Crystal	Symmetry	Case	lab value	Method	Remark	Result
AlGaB3N5	R3m, rhombohedral	-0.75% (0001) biaxial strain	-	DFT (PBEsol)	-	computed smallest direct gap 3.141 eV
C28H12F4N4O2S2	P-1, triclinic	-	-	GW (G0W0 from r2SCAN)	-	computed smallest direct gap 1.437 eV
ordered Ga0.5Al0.5N	Pmmn, orthorhombic	under 2 GPa	-	hybrid DFT (HSE06)	-	computed smallest direct gap 3.897 eV
LiO2Br	Cmcm	on the lattice of LiO2Cl	-	DD-RSH-CAM	-	computed smallest direct gap 5.532 eV
Sn3Ge2Si	I-4m2, tetragonal	(100) facet, 6.5 Å thick hydrogen-passivated film	-	DFT (LDA)	-	computed smallest direct gap 1.267 eV
Mo3S5Te	Cm, monoclinic	-	-	DD-PBE0	-	computed smallest direct gap 1.255 eV
K2NiH4	I4/mmm	-	-	DFT (r2SCAN)	-	computed smallest direct gap 1.728 eV
SrPbZn2O2S2	P3m1	sheet, 1 layer	-	hybrid DFT (HSE06)	-	computed smallest direct gap 1.591 eV
InKI3	R-3, rhombohedral	-	-	DFT (PBEsol)	-	computed smallest direct gap 0.799 eV
MgGeS2	R-3m	-	-	hybrid DFT (HSE06)	-	computed smallest direct gap 1.908 eV
ordered Hg0.125Cd0.875S0.75Se0.25	P3m1, trigonal	-	-	SOGGA11-X	-	computed smallest direct gap 3.197 eV; median energy of the optical transitions 8.385 eV
PbMg2SiP4	I-4, tetragonal	in the Mg2PbSiAs4 lattice	-	hybrid DFT (HSE06)	-	computed smallest direct gap 1.507 eV
RbLiGeF6	P312	+1% biaxial strain in the (11-20) plane	-	rSCAN	-	computed smallest direct gap 7.146 eV
HgPo	P3121, trigonal	-	-	DFT (PBEsol)	doubtful: the gap is so narrow that the bands may be crossed or inverted	computed smallest direct gap 0.322 eV
ordered W0.75Mo0.25O3	I4mm, tetragonal	+2% (110) biaxial strain	-	hybrid DFT (HSE06)	-	computed smallest direct gap 1.440 eV; energy relative to the unstrained cell 6.714 meV/atom; mean in-plane stress, positive in tension 4.008 GPa
Ac2HfN2S2	I4/mmm	-1.5% uniaxial strain along [001]	-	DD-r2SCANH	-	computed smallest direct gap 2.177 eV
ZnSe	P42/mnm	-	ZnSe (zincblende, F-43m): band gap 2.7 eV (298 K)	r2SCAN+D3(BJ)	-	computed smallest direct gap 2.073 eV
Mg3Pb4Se2Te5	R3m, rhombohedral	-	-	hybrid DFT (HSE06)	-	computed smallest direct gap 1.400 eV; hole mass (harmonic mean over directions) 0.888 m_e
CaPdCl4	I4/mcm	on the lattice of CaCuCl4	-	hybrid DFT (HSE06)	-	computed smallest direct gap 2.504 eV
SnMgNa2Se4	I-4, tetragonal	(100) facet, thickness t = 10.3 Å	-	HISS	-	computed smallest direct gap 3.088 eV
Sn3BaS4	Cmmm, orthorhombic	in the BaPb3S4 lattice	-	HSEsol	-	computed smallest direct gap 0.530 eV
Al7P6Sb	R3m	-	-	mBEEF	-	computed smallest direct gap 1.224 eV
ordered PbZnS1.75Se0.25	P3m1, trigonal	-	-	hybrid DFT (HSE06)	doubtful: the gap is so narrow that the bands may be crossed or inverted	computed smallest direct gap 1.031 eV
HfCu2S3	P21/m, monoclinic	(010) facet, thickness t = 9.1 Å	-	HISS	-	computed smallest direct gap 1.507 eV